DFT results

Formula & Space group & Theory & Remark & Result \\
\hline
Ge2PdY & Cmcm & r2SCAN & - & net moment 0.00 μB/formula unit \\
LiMn2NZn & P4/mmm & r2SCAN & - & magnetic moment per formula unit 0.00 μB \\
CuNiPt10 & P2/m & r2SCAN & doubtful; another spin order may be lower & net magnetic moment 2.07 μB per formula unit \\
SmRh3C & Pm-3m & PBEsol+SOC & other calculations of this phase find no net moment & magnetic moment per formula unit 5.12 μB \\
Tl2FeF5 & C2/c & PBE+U & - & total magnetic moment 0.00 μB per formula unit \\
Pt5Ru & C2/m & r2SCAN & - & total magnetic moment per formula unit 0.00 μ_B \\
Cr2GeO5 & P2_1/c & r2SCAN+U & - & total spin moment 0.00 μB/formula unit \\
FePb2TaO6 & Fm-3m & r2SCAN & another spin order may be lower & net moment 5.0 μB/formula unit \\
AgInMg2Se4 & Cm & r2SCAN+rVV10 & - & net magnetic moment 0.00 μB/formula unit \\
Sc4O & P63/mmc & PBEsol & - & magnetic moment per formula unit 0.00 μB \\
Ba2Se5Te & Pmmn & r2SCAN & - & net magnetic moment 0.00 μB/formula unit \\
Al2CoNiRu2 & P2/m & LDA & - & total spin moment 0.00 μB per formula unit \\
CoRu3 & Imm2 & PBEsol & another spin order may be lower & magnetic moment 0.52 μB/formula unit \\
MnPd3O6 & Cmmm & r2SCAN+U & - & total spin moment 0.00 μB/formula unit \\
CoScZnZr & F-43m & PBE & - & total magnetic moment per formula unit 0.00 μB \\
B2Co2Fe3 & Cmmm & r2SCAN & - & magnetic moment 11.03 μB/formula unit \\
ZnTcO3F3 & Pmn21 & r2SCAN+rVV10 & - & net magnetic moment 0.00 μB per formula unit \\
LuRuCdH6 & F-43m & r2SCAN & - & net magnetic moment 0.00 μB per formula unit \\
Mg2MnO4 & Imma & r2SCAN & - & total magnetic moment per formula unit 0.00 μ_B \\
CdLu2O4 & Fd-3m & PBE & - & total magnetic moment 0.00 μB per formula unit \\
Sr2ScVO6 & P21/c & PBE+U & - & net magnetic moment 0.00 μB per formula unit \\
As6Ba4BiMn6Sb & P4mm & r2SCAN & - & net moment 0.00 μB/formula unit \\
Bi2CoCu4Pd5 & Cm & LDA & another spin order may be lower & magnetic moment 2.01 μB per formula unit \\
MoO5P & P4/n & r2SCAN+U & the magnetic order is undecided & magnetic moment per formula unit 1.00 μB \\
Ac4Ni5Hf4Sn3Sb2F10 & P3m1 & HSE06 & - & total spin moment 0.00 μB/formula unit \\
AlIn3Sb4 & P-43m & r2SCAN+rVV10 & - & net magnetic moment 0.00 μB per formula unit \\
Co2IrNi & P4/mmm & PBE & another spin order may be lower & magnetic moment 4.04 μB/formula unit \\
Mn2O6Zn & P-31m & vdW-DF-cx & - & total magnetic moment per formula unit 4.00 μB \\
sulvanite-type copper tantalum telluride & - & r2SCAN & - & total magnetic moment 0.00 μB/formula unit \\
V2Fe3Ni4 & C2/m & r2SCAN & - & magnetic moment per formula unit 6.64 μB \\
MgTi2SnO6 & P-3 & r2SCAN+rVV10 & - & total magnetic moment per formula unit 0.00 μB \\
PaTc2Tm & Fm-3m & r2SCAN & 4f moments left out & total spin moment per formula unit 0.00 μB \\